NbMoGe4 [P4/mmm]
functional: PET-OMat-S (machine-learned potential)
lowest optical phonon at the zone centre (negative if imaginary): 119.9 cm⁻¹

hcp cadmium [P63/mmc], under 3 GPa
functional: PBEsol
lowest optical phonon at the zone centre (negative if imaginary): 48.15 cm⁻¹

ω-Zr [P6/mmm]
functional: SevenNet-l3i5 (machine-learned potential)
lowest optical phonon at the zone centre (negative if imaginary): 60.52 cm⁻¹

tetragonal HgMgBi [P4/nmm]
functional: PBEsol
lowest optical phonon at the zone centre (negative if imaginary): 29.02 cm⁻¹

MoRhAl2 [P4/mmm]
functional: r2SCAN
lowest optical phonon at the zone centre (negative if imaginary): 77.53 cm⁻¹

TiSiC2 [P3m1], +1% uniaxial strain along [0001]
functional: PBEsol
lowest optical phonon at the zone centre (negative if imaginary): 196.7 cm⁻¹
mean lattice thermal conductivity at 300 K: 88.37 W/(m K)
lattice thermal conductivity across the c axis at 300 K: 103.2 W/(m K)
lattice thermal conductivity along the c axis at 300 K: 58.72 W/(m K)
mean lattice thermal conductivity at 300 K with a single isotope of each element: 94.87 W/(m K)

trigonal BaB2H2 [P-3m1]
functional: PBEsol
lowest optical phonon at the zone centre (negative if imaginary): 220.8 cm⁻¹

RhCuAl2 [Fm-3m]
functional: PET-OMat-S (machine-learned potential)
lowest optical phonon at the zone centre (negative if imaginary): 129.2 cm⁻¹

MgZrH6 [R-3m]
functional: PET-OMAD-S (machine-learned potential)
lowest optical phonon at the zone centre (negative if imaginary): 109.5 cm⁻¹

tetragonal YBi2O4I [P4/mmm]
functional: PBEsol
lowest optical phonon at the zone centre (negative if imaginary): 58.35 cm⁻¹
mean lattice thermal conductivity at 300 K: 6.166 W/(m K)
lattice thermal conductivity across the c axis at 300 K: 8.630 W/(m K)
mean lattice thermal conductivity at 300 K with a single isotope of each element: 6.167 W/(m K)

trigonal HfNbC2 [P-3m1]
functional: PBEsol
lowest optical phonon at the zone centre (negative if imaginary): 50.77 cm⁻¹
resistivity from phonons at 300 K (in the basal plane): 68.37 μΩ cm
resistivity from phonons at 300 K (along c): 72.09 μΩ cm
electron-phonon coupling constant λ: 1.400
electrons' mean free path at 300 K: 2.197 nm

tetragonal LaAgPb2 [P4/nmm]
functional: optB88-vdW
lowest optical phonon at the zone centre (negative if imaginary): 25.25 cm⁻¹

AlB2-type ScB2 [P6/mmm], -0.8% biaxial strain in the (10-10) plane
functional: PBEsol
lowest optical phonon at the zone centre (negative if imaginary): 435.9 cm⁻¹
electron-phonon coupling constant λ: 0.298
electrons' mean free path at 300 K: 14.45 nm

Ca3PCl3 perovskite, +1.5% isotropic strain within the (001) plane
functional: PBEsol
lowest optical phonon at the zone centre (negative if imaginary): 70.59 cm⁻¹
mean lattice thermal conductivity at 300 K: 3.612 W/(m K)
lattice thermal conductivity across the c axis at 300 K: 3.348 W/(m K)
lattice thermal conductivity along the c axis at 300 K: 4.139 W/(m K)
mean lattice thermal conductivity at 300 K with a single isotope of each element: 3.658 W/(m K)

tetragonal TiAgAl2 [I-4m2]
functional: PET-OMat-S (machine-learned potential)
lowest optical phonon at the zone centre (negative if imaginary): 149.3 cm⁻¹

fluorite-type platinum dialuminide [Fm-3m], +4.5% isotropic strain within the (110) plane
functional: MEAM (force field)
lowest optical phonon at the zone centre (negative if imaginary): 324.2 cm⁻¹

GdGa2AlO6 [Cm]
functional: MACE-MPA-0 (machine-learned potential)
lowest optical phonon at the zone centre (negative if imaginary): 62.56 cm⁻¹

tetragonal ZnMg [P4/mmm]
functional: PBEsol
lowest optical phonon at the zone centre (negative if imaginary): 211.0 cm⁻¹

hexagonal HfVNb2N4 [P-6m2]
functional: r2SCAN
lowest optical phonon at the zone centre (negative if imaginary): 105.8 cm⁻¹

trigonal InAuCuSb [P3m1]
functional: PET-OMat-S (machine-learned potential)
lowest optical phonon at the zone centre (negative if imaginary): 78.71 cm⁻¹

tetragonal KSn2Cl5 [I4/mcm], under 2 GPa
functional: PBE
lowest optical phonon at the zone centre (negative if imaginary): 43.81 cm⁻¹
mean electronic relative permittivity: 4.468
long-wavelength refractive index (mean over directions): 2.114
birefringence (extraordinary less ordinary index): -0.316

tetragonal Hg6S5Se [P-4m2]
functional: PBE+D3(BJ)
lowest optical phonon at the zone centre (negative if imaginary): 15.39 cm⁻¹

alpha-quartz SiO2 [P3121], -1% biaxial strain in the (0001) plane
functional: PBEsol
lowest optical phonon at the zone centre (negative if imaginary): 125.1 cm⁻¹
mean lattice thermal conductivity at 300 K: 5.927 W/(m K)
lattice thermal conductivity across the c axis at 300 K: 4.527 W/(m K)
lattice thermal conductivity along the c axis at 300 K: 8.728 W/(m K)
mean lattice thermal conductivity at 300 K with a single isotope of each element: 5.940 W/(m K)
experiment: unstrained SiO2 (quartz, P3121): thermal conductivity 7.6 W/(m K) (293 K), thermal conductivity 6.69 W/(m K) (single crystal, in the basal plane, 273 to 290 K), thermal conductivity 12 W/(m K) (along c, normal conditions)

γ-titanium aluminide, under biaxial strain of +3% in the (001) plane, other dimensions fixed
functional: PET-OMAD-S (machine-learned potential)
lowest optical phonon at the zone centre (negative if imaginary): 252.5 cm⁻¹